formula; space group; method; result
InLaPt2Al2; P-3m1, trigonal; r2SCAN meta-GGA; "unit cell volume 121.3 Å³; number of formula units Z 1"
Sc2As; P4/nmm, tetragonal; r2SCAN meta-GGA; "unit cell volume (6 atoms) 119.3 Å³; volume per atom 19.88 Å³"
Ca2N (dicalcium nitride); P-3m1, trigonal; r2SCAN meta-GGA; "unit cell volume (Z = 1) 72.15 Å³; volume per atom 24.05 Å³"
Ba4Se2STe; Pmmm, orthorhombic; HSE06 hybrid DFT; "unit cell volume (8 atoms) 299.0 Å³; volume per atom 37.37 Å³"
CaZrMn4Si4; P4/mmm, tetragonal; r2SCAN meta-GGA; "unit cell volume 153.0 Å³; number of atoms in the cell 10; volume per atom 15.30 Å³"
Zn4Si4Sb3As5; P1; r2SCAN meta-GGA; "unit cell volume 377.4 Å³; number of formula units Z 1; volume per atom 23.59 Å³"
Cd3PAs; Cmme; RPBE; "unit cell volume (Z = 4) 537.8 Å³; volume per atom 26.89 Å³"
LuTlPo2; R-3m, rhombohedral; PET-MAD-S 1.6 (machine-learned potential); unit cell volume (hexagonal axes, Z = 3) 439.4 Å³
Hf3Mo2N5; R-3m, rhombohedral; PET-OMat-S (machine-learned potential); "unit cell volume (hexagonal axes, 30 atoms) 332.4 Å³; volume per atom 11.08 Å³"
LiFeN; P63mc; DFT (PBEsol); unit cell volume (6 atoms) 62.76 Å³
MgZrAuAg; F-43m, cubic; r2SCAN meta-GGA; unit cell volume (16 atoms) 300.1 Å³
Y3Rh3Ga; Cmcm; r2SCAN meta-GGA; "unit cell volume 570.6 Å³; number of formula units Z 4; volume per atom 20.38 Å³"
ScMn3Pd12; P4/mmm, tetragonal; MACE-MPA-0 (machine-learned potential); unit cell volume (16 atoms) 250.2 Å³
IrGe; Pnma; DFT (PBEsol); "unit cell volume 123.4 Å³; number of atoms in the cell 8"
Heusler Co2ZrSn; -; r2SCAN meta-GGA; unit cell volume (Z = 4) 245.4 Å³
ordered BaAs0.25P2.75; P1, triclinic; r2SCAN meta-GGA; unit cell volume (16 atoms) 412.1 Å³
Ga2MoO6; P42/mnm, tetragonal; r2SCAN meta-GGA; "unit cell volume 185.7 Å³; number of formula units Z 2; volume per atom 10.32 Å³"
LaMn2AlGaC; P4mm, tetragonal; MS-PBEl; "unit cell volume 90.38 Å³; number of formula units Z 1; volume per atom 15.06 Å³"
ordered Cd0.5Zn0.5O; P3m1, trigonal; BLYP; unit cell volume (4 atoms) 59.36 Å³
V2Pd2GeSi; Pmc21, orthorhombic; PET-OMat-S (machine-learned potential); "unit cell volume 176.1 Å³; number of formula units Z 2; volume per atom 14.67 Å³"
Ti2NbPd; Fm-3m, cubic; r2SCAN meta-GGA; "unit cell volume (16 atoms) 255.8 Å³; volume per atom 15.99 Å³"
RbBC7; Amm2, orthorhombic; PET-OMat-S (machine-learned potential); "unit cell volume 255.4 Å³; number of formula units Z 2"
cubic sodium antimonide; -; PBE+D3(BJ); unit cell volume (Z = 4) 403.3 Å³
RuBi2; Pnnm; rev-vdW-DF2; "unit cell volume 151.5 Å³; number of atoms in the cell 6"
SnSi2Ge3; Imm2, orthorhombic; DFT (PBE); unit cell volume (Z = 2) 294.1 Å³
Li2MgBeN2; R3m, rhombohedral; r2SCAN meta-GGA; "unit cell volume (hexagonal axes) 155.1 Å³; number of atoms in the cell 18; volume per atom 8.617 Å³"
Zr2CoCuGe2; Pmc21; r2SCAN+rVV10; unit cell volume (12 atoms) 189.1 Å³
Na2Li3B5O10; I-4, tetragonal; r2SCAN meta-GGA; "unit cell volume 619.2 Å³; number of formula units Z 4"
AlB2-type zirconium diboride; -; revPBE+D3; unit cell volume (3 atoms) 29.67 Å³
PbSiO3; Pm-3m; MACE-MPA-0 (machine-learned potential); unit cell volume (5 atoms) 53.62 Å³
Ti3Co4Ag; C2/m; DFT (PBEsol); unit cell volume (16 atoms) 201.8 Å³
Pb3P2Se6; P-3; TM; "unit cell volume 308.7 Å³; number of formula units Z 1"